Simulation summary

InCrTe4 (C2/m) was studied in r2SCAN+rVV10, where its M$_{tot}$ (monolayer) equals 2.45 μB per formula unit, its out-of-plane distance between a layer's outermost nuclei equals 3.65 angstrom, its stacking period per layer in the parent crystal equals 5.64 angstrom and its shortest interlayer contact distance d$_{min}$ equals 3.30 angstrom.
monoclinic Mn$_{2}$RhS$_{6}$ (C2/m) was studied in r2SCAN+rVV10, where its M$_{tot}$ (monolayer) equals 5.78 μB per formula unit, its out-of-plane distance between a layer's outermost nuclei equals 2.76 angstrom, its stacking period per layer in the parent crystal equals 5.54 angstrom and its shortest interlayer contact distance d$_{min}$ equals 3.43 angstrom.